Simulation summary

Formula & Symmetry & Method & evGW0 direct band gap [eV] \\
\hline
Ti$_3$Sn$_7$O$_{20}$ & #65 & evGW0 from r²SCAN & 4.56 \\